Q: What does r²SCAN with HSE06 band edges give for a Ta substitutional on Mo (Ta(Mo)) in ordered W0.5Mo0.5O3 [Amm2] (in the growth that favours it most)?
A: The defect formation energy at the valence band maximum (q = -1) is 2.89 eV.

Q: What does r²SCAN give for Mg7Sn [P-6m2]?
A: The total magnetic moment per atom is 0.0 μB per atom.

Task: estimate the r²SCAN+rVV10 result for Na6SrCl8 [Fm-3m].
Answer: zz component of the Na electric-field-gradient tensor in its principal axis system -0.115 ×10²¹ V/m², EFG asymmetry parameter η at the Na site 0.90, magnitude of the Na quadrupole coupling constant 0.290 MHz, Na NQR frequency ν_NQR (highest line) 0.164 MHz and zz component of the Sr electric-field-gradient tensor in its principal axis system 0.00 ×10²¹ V/m²

Q: What does r²SCAN give for YScCr2Si2C [Cm]?
A: The largest magnetic moment from the spin density integrated over an atomic sphere is 1.75 μ_B.

Task: estimate the r²SCAN+U result for Ra3Ti3O8 [P-1].
Answer: minimum Ti–O interatomic distance 1.86 angstrom and minimum Ra–O interatomic distance 2.85 angstrom

Task: estimate the r²SCAN result for Hf4RhGa [I422].
Answer: electronic density of states at the Fermi level N(E_F) 0.56 per eV per atom

Task: estimate the r²SCAN+rVV10 result for CdTeMoO6 [P-42_1m] (+3% uniaxial strain along [110]).
Answer: energy relative to the unstrained structure 4.462 meV atom⁻¹ and uniaxial stress (tension positive) 3.397 GPa

Q: What does PBEsol give for Al3GaSi2O10 [Pnn2] (remark: doubtful)?
A: The direction-averaged hole mass m_h (harmonic mean) is 3.679 m_0.

Task: estimate the HSE06 result for Ru5Rh [C2/m] (remark: doubtful: it includes the strain energy of another functional's geometry).
Answer: formation energy per atom 0.0 eV per atom

Task: estimate the r²SCAN + SOC result for VFe4Ni3 [Immm].
Answer: V orbital magnetic moment (spin quantization axis along b) -0.018 μ_B and orbital magnetic moment of vanadium with spins along the a axis -0.011 μ_B

Task: estimate the r²SCAN result for LaNi2Pt [R-3m].
Answer: bare plasma frequency ω_pl 2.33 eV, root-mean-square Fermi velocity 2.21 ×10⁵ m/s, ρ·λ 23.0 ×10⁻¹⁶ Ω m², minimum plasma energy ħω_p 2.28 eV, largest principal plasma frequency 2.42 eV and ρλ product along the best axis 21.6 ×10⁻¹⁶ Ω m²

Task: estimate the r²SCAN result for TlNbO4 [P2/c].
Answer: shear modulus μ 49 GPa and Young's modulus of elasticity 132 GPa